1. KCu₅Te₃ (P3m1, #156): r2SCAN+rVV10 total spin moment 0.00 μB per formula unit
2. HfVO4 (R-3m): HSE03 (remark: another spin order may be lower) net moment per formula unit 1.00 μB
3. CsNiCrF₆ (F4̄3m, #216): PBE total magnetic moment per formula unit 5.00 μB
4. BaSrRu2O6 (Fm-3m): PBEsol (remark: another spin order may be lower) total magnetic moment 3.00 μB/formula unit
5. Li₂Ni₃Al₂O₈ (P1, #1): r2SCAN+U (remark: the magnetic order is undecided) magnetic moment per formula unit 2.00 μB
6. ZrRh₃₆Sn₂₃ (R3, #146): r²SCAN magnetic moment per formula unit 0.00 μB
7. KBa₂CrNbReO₉ (P3m1, #156): r²SCAN total magnetic moment 1.00 μB per formula unit
8. FeCo₂Pt (P4mm, #99): HSE06 (remark: another spin order may be lower) net moment per formula unit 7.54 μB
9. Rb2LiYH6 (Fm-3m): PBE total magnetic moment 0.00 μB per formula unit
10. Zr2SeS2 (C2/m): PBEsol total magnetic moment 0.00 μB per formula unit
11. Rb₈Na₁₆NbSb₇Se₃₂ (I4̄2m, #121): HSEsol net magnetic moment 0.00 μB per formula unit
12. ScBi (P6₃/mmc, #194): r2SCAN+rVV10 total magnetic moment 0.00 μB per formula unit
13. Au₂GaSi₂ (P3̄m1, #164): r²SCAN net moment per formula unit 0.00 μB
14. Hf₃ZrTi₅ (P6̄2m, #189): r²SCAN magnetic moment per formula unit 0.21 μB
15. Sr₂VReO₆ (Fm3̄m, #225): PBEsol magnetic moment per formula unit 0.15 μB
16. EuSnN2 (P3m1): r²SCAN (remark: another spin order may be lower) net magnetic moment 6.6 μB/formula unit
17. Y2TaS5 (Pnnm): r2SCAN+rVV10 net magnetic moment 0.00 μB per formula unit
18. MnBO₃ (C2/c, #15): r²SCAN total magnetic moment per formula unit 0.00 μB
19. Ni₈Cu₃ (C2/m, #12): PBEsol (remark: another spin order may be lower) net magnetic moment 3.89 μB per formula unit
20. ZrTcO₄ (P4̄2₁m, #113): r²SCAN net magnetic moment per f.u. 0.00 μ_B
21. NaHf₄Nb₆Sn₄C₈ (P2/m, #10): r²SCAN net magnetic moment 0.00 μB per formula unit
22. CeNi5 (P6/mmm): r²SCAN total magnetic moment 1.13 μB per formula unit
23. CoPt₅Cu₄ (P4/mmm, #123): HSE06 net magnetic moment 2.87 μB per formula unit
24. Sb8Te3 (R-3m): r2SCAN+rVV10 net magnetic moment per f.u. 0.00 μ_B